Simulation summary

crystal, symmetry, system, theory, remark, result
Tb3Al2, P42/mnm, -, DFT-r2SCAN, 4f moments left out, net magnetization 0.00 μB per atom
Lu₃(SeO₃)₄F, "P6₃, no. 173", at T = 600 K, DFT-r2SCAN, -, phonon frequency at 50% of cumulative κ_lat (grain size 100 nm) 41 1/cm; phonon frequency at 90% of cumulative κ_lat (grain size 100 nm) 152 1/cm
Pb₄AsI₅, "C2/m, no. 12", -, PET-OMat-S (machine-learned potential), without LO-TO splitting, highest optical phonon frequency at Γ 141 1/cm
Ag₃PuCl₈, "C2/m, no. 12", -, r²SCAN+rVV10, -, shortest Ag–Cl bond length 2.52 angstrom; shortest Pu–Cl bond length 2.61 angstrom